Computed values

compound  symmetry  system  theory  remark  valence band maximum below the vacuum level [eV]  lab value
antifluorite potassium telluride(110) surface  -  K2Te-terminated, with K2Te beneath, from the bulk band edges  hybrid DFT (HSE06)  -  4.73  -
I2O5W2(100) surface  No. 15  -  r²SCAN+D4  -  5.78  -
YNbO2(SeO3)2  Cmce  (110) surface, ending in 3 O over 3 O and OSe, from the bulk band edges  DFT (r2SCAN)  -  7.34  -
Cu3VTeS3  R3m  (10-11) surface, ending in half a plane of Cu over 2 S, from the bulk band edges  DFT (r2SCAN)  -  4.48  -
indium uranium oxide In2UO6  No. 150  (10-10) face  DFT (r2SCAN)  -  6.98  -
cadmium telluride(100) surface  No. 61  7.8 Å thin film  DFT (LDA)  -  5.62  CdTe (F-43m): surface ionisation energy = 5.8 eV
vacancy-ordered double perovskite cesium hexachloroplatinate(110) surface  -  terminated by 2 Cl, with Cs2PtCl2 beneath, from the bulk band edges  r²SCAN+rVV10  -  7.32  -
pseudobrookite O5Sc2Ti(001) surface  -  10.0 Å thin film  DFT (PBEsol)  -  7.40  -
B3Ge(010) surface  No. 74  terminated by a half layer of Ge, with Ge beneath, from the bulk band edges  hybrid DFT (HSE06)  -  5.71  -
Au2InAlO4  P-3m1  (10-10) surface  DFT (r2SCAN)  -  5.01  -
yttrium gallium fluoride YGaF6  No. 225  (001) face, 12.2 Å thin film  hybrid DFT (HSE06)  -  10.12  -
CdCu2S2SiTe2(110) surface  No. 5  terminated by a half layer of Cd, with S beneath, from the bulk band edges  hybrid DFT (HSE06)  -  5.61  -
niobium sulfide Nb2S9  No. 2  (10-1) face, S-terminated, with S, S, S, S, S and 2 S beneath, from the bulk band edges  hybrid DFT (HSE06)  -  5.62  -
silica(100) surface  No. 217  terminated by a half layer of O, with O beneath, from the bulk band edges  DFT (r2SCAN)  -  10.04  SiO2 (amorphous): surface ionisation energy = 9.4 eV
SrO2  C2/c  (10-1) surface, ending in O over Sr, from the bulk band edges  DFT (r2SCAN)  -  4.81  -
BaMoOF4  Pbcm  (110) surface, ending in F over Ba, from the bulk band edges  r²SCAN+U  -  5.36  -
Ga2CrMoO6  C2/c  (110) surface, ending in O over Cr, from the bulk band edges  hybrid DFT (HSE06)  -  5.59  -
Na3GaF6  P21/c  (10-1) surface, ending in F over F, F and Na, from the bulk band edges  DFT (r2SCAN)  -  9.29  -
Ca3CoIrO6  R-3c  (10-11) surface, ending in Ca over O, from the bulk band edges  DFT (r2SCAN)  -  3.90  -
C2H6N4O4PRb(110) surface  No. 43  H-terminated, with O (out of O2H2), N, C (out of CH), H, H (out of CH), H, ON, OH2 (out of O2H2), 2 N and O beneath, from the bulk band edges  r²SCAN+rVV10  -  6.87  -
BiInSb2Se6  Cm  sheet, 1 layer  r²SCAN+D4  doubtful  5.61  -
gallium tin oxide Ga2SnO4  No. 40  (100) face, O-terminated, with Ga beneath, from the bulk band edges  DFT (r2SCAN)  -  6.58  -
BiO6ScTe(10-12) surface  No. 163  O-terminated, with O and O beneath, from the bulk band edges  hybrid DFT (HSE06)  -  7.26  -
strontium copper sulfide SrCu2S2  No. 62  (001) face, SrS-terminated, with Cu beneath, from the bulk band edges  DFT (r2SCAN)  -  3.06  -
B3GaN2P2  -  sheet, -2% in-plane uniaxial strain perpendicular to the shortest lattice vector  vdW-DF3-opt2  doubtful: the cell may not be fully relaxed  5.43  -
calcium copper platinum oxide Ca7CuPt2O12  No. 5  (100) face, terminated by a half layer of O, with a half layer of O and 2 Ca beneath, from the bulk band edges  DFT (r2SCAN)  -  5.60  -
Ge2O5Sr(100) surface  No. 2  O-terminated, with Sr beneath, from the bulk band edges  hybrid DFT (HSE06)  -  8.59  -
cadmium manganese oxide Cd2Mn3O8  No. 12  (110) face, O-terminated, with O and Cd beneath, from the bulk band edges  hybrid DFT (HSE06)  -  7.29  -
calcium hexafluorotitanate(010) surface  No. 12  11.6 Å thin film  SCAN+rVV10  -  9.17  -
zinc iridium fluoride ZnIrF6  No. 148  (0001) face, terminated by 3 F, with Ir beneath, from the bulk band edges  DFT (r2SCAN)  -  8.45  -
half-Heusler ScPtSb  F-43m  (311) surface, ending in half a plane of Sc over Pt, from the bulk band edges  DFT (r2SCAN)  -  3.73  -
thorium disulfide(311) surface  No. 225  11.9 Å thin film  r²SCAN+rVV10  -  5.69  -